Calculated properties

CsCuTeS7 [#2] by r2SCAN+rVV10 -> cell volume (40 atoms) 1134 Å³
Au3O [#162] by r2SCAN-L -> cell volume V (8 atoms) 129.1 Å³
TaRuAl [#74] by PET-OMat-S (machine-learned potential) -> volume of the conventional unit cell 185.2 Å³, number of atoms in the cell 12
YBiBr6 [#146] by PBE -> cell volume V (hexagonal axes, Z = 3) 1017 Å³
ZnW2O6 [P21/c] by r2SCAN -> cell volume (Z = 4) 397.1 Å³, volume per atom 11.03 Å³
MgSnPbAs2 [Cm] by HSE06 -> unit cell volume (10 atoms) 256.3 Å³
In4AlPSb4 [R3m] by WC -> cell volume V (hexagonal axes) 958.5 Å³, number of atoms in the cell 30
BaSrGa [F-43m] by PBEsol -> unit cell volume 481.5 Å³, number of formula units Z 4, volume per atom 40.12 Å³